First-principles data

When tetragonal NaCu2VO5 in P4mm is calculated with a learned potential, on a structure that the potential relaxed and DFT didn't, the volume after relaxation with a machine-learning interatomic potential instead of DFT is 13.79 Å^3/atom, the energy of formation ΔEf from a machine-learned interatomic potential at the geometry optimized with that potential rather than DFT is -1.496 eV/atom and the ΔE_MLIP vs. competing phases (MLIP-relaxed, not DFT-relaxed) is 179 meV per atom.

When tetragonal NaPd2Be in P4/mmm is calculated with a learned potential, on a structure that the potential relaxed and DFT didn't, the volume after relaxation with a machine-learning interatomic potential instead of DFT is 14.19 Å^3/atom, the energy of formation ΔEf from a machine-learned interatomic potential at the geometry optimized with that potential rather than DFT is -0.336 eV/atom and the ΔE_MLIP vs. competing phases (MLIP-relaxed, not DFT-relaxed) is 66 meV per atom.

We ran a learned potential, on a structure that the potential relaxed and DFT didn't on cubic LiSb2 in Fm-3m and found that its volume after relaxation with a machine-learning interatomic potential instead of DFT is 23.45 Å^3/atom, its energy of formation ΔEf from a machine-learned interatomic potential at the geometry optimized with that potential rather than DFT is -0.181 eV/atom and its ΔE_MLIP vs. competing phases (MLIP-relaxed, not DFT-relaxed) is 152 meV per atom.

When cubic Cu12Au3Si4 in I-43d is calculated with a learned potential, on a structure that the potential relaxed and DFT didn't, the volume after relaxation with a machine-learning interatomic potential instead of DFT is 12.77 Å^3/atom, the energy of formation ΔEf from a machine-learned interatomic potential at the geometry optimized with that potential rather than DFT is -0.008 eV/atom and the ΔE_MLIP vs. competing phases (MLIP-relaxed, not DFT-relaxed) is 65 meV per atom.